DFT results

Crystal, Symmetry, Functional, Remark, Result
S2Sb6Se4Te3, P-1, PET-OMat-S+D3(BJ) (machine-learned potential), doubtful: it relaxed to a cell whose proportions differ from the given one's by over 8%, unit cell volume 414.9 Å³; number of formula units Z 1
AlGaIn2Se6, P-6m2, PBEsol, -, unit cell volume (10 atoms) 243.4 Å³
AgCuY, Cmcm, r2SCAN+rVV10, -, unit-cell volume 232.2 Å³; number of atoms in the cell 12
Cr2MnSe6Si, R3, MACE-MPA-0 (machine-learned potential), -, "unit-cell volume (hexagonal axes, Z = 3) 611.3 Å³; volume per atom 20.38 Å³"
AlInPSb, P3m1, WC, -, cell volume V 108.5 Å³; number of formula units Z 1; volume per atom 27.13 Å³
Zr2Sn3S7Se3, Cm, HSE06+D3, -, unit cell volume (Z = 2) 734.0 Å³; volume per atom 24.47 Å³
ClHf2N2, P-3m1, r2SCAN+rVV10, -, cell volume 76.65 Å³; number of atoms in the cell 5
AuBi4, Ccce, PBE, -, unit cell volume (20 atoms) 613.5 Å³
Al2Rh, I4/mmm, r²SCAN, -, unit cell volume (6 atoms) 83.64 Å³
10H-CSi, P3m1, PBE+D3(BJ), -, unit cell volume 205.5 Å³; number of formula units Z 10
zinc-blende CdTe, F-43m, PET-MAD-S 1.6 (machine-learned potential), -, conventional cell volume 281.6 Å³; number of atoms in the cell 8
Nb2Os3Sn2, R3m, r²SCAN, -, "volume of the unit cell (hexagonal axes, 21 atoms) 374.8 Å³; volume per atom 17.85 Å³"
HO4PSr, P1, r2SCAN+rVV10, -, unit cell volume 337.1 Å³; number of formula units Z 4
AlB2N3, I-4m2, LDA, -, cell volume V 85.70 Å³; number of formula units Z 2; volume per atom 7.142 Å³
Fe2MnNi2Pt3, Pmm2, PBEsol, not the ground state, unit cell volume 102.7 Å³; number of atoms in the cell 8; volume per atom 12.84 Å³
Al2Y3, P42/mnm, PBE, -, cell volume V (Z = 4) 518.7 Å³
HfSnO4, Cmmm, PBEsol, -, unit cell volume (Z = 2) 147.7 Å³
LaO4Os, Cmc21, HSE06, -, conventional cell volume (Z = 4) 312.0 Å³
cubic FeO3Sr, -, SevenNet-l3i5 (machine-learned potential), -, volume of the unit cell 59.96 Å³; number of formula units Z 1; volume per atom 11.99 Å³
CaLa2O6Pb, R-3, PBEsol, -, "volume of the unit cell (hexagonal axes, 30 atoms) 461.2 Å³; volume per atom 15.37 Å³"
Cr2FeKTe3, P21/m, PBE, -, unit cell volume 353.9 Å³; number of formula units Z 2
DyNi2Sb2, P4/nmm, PBE, -, unit cell volume 194.4 Å³; number of atoms in the cell 10
HfTa, Cmmm, PBE+rVV10L, -, conventional cell volume 79.20 Å³; number of atoms in the cell 4; volume per atom 19.80 Å³
GeS2, I-42d, HSE06, -, unit cell volume 295.0 Å³; number of formula units Z 4; volume per atom 24.58 Å³
CsNaCeCl6, P-31c, r2SCAN+rVV10, -, cell volume 642.1 Å³; number of formula units Z 2; volume per atom 35.67 Å³
NTeTh, I4/mmm, r2SCAN+rVV10, -, unit cell volume 297.6 Å³; number of atoms in the cell 12; volume per atom 24.80 Å³
dhcp Cu, -, GFN1-xTB (tight binding), -, cell volume 55.95 Å³; number of atoms in the cell 4
Pb3Pd, Cmce, r2SCAN+rVV10, -, unit cell volume 817.6 Å³; number of formula units Z 8
GaAl2P3, Cc, r²SCAN, -, volume of the unit cell (24 atoms) 491.3 Å³; volume per atom 20.47 Å³
MgCNi3, Pm-3m, PET-OMAD-S (machine-learned potential), -, cell volume (5 atoms) 53.66 Å³
CdPd, Pm-3m, PBEsol+SOC, -, cell volume 33.28 Å³; number of atoms in the cell 2
Ca2O6SnTi, P4/mmm, CHGNet 0.3.0+D3(BJ) (machine-learned potential), -, unit cell volume 123.6 Å³; number of formula units Z 1; volume per atom 12.36 Å³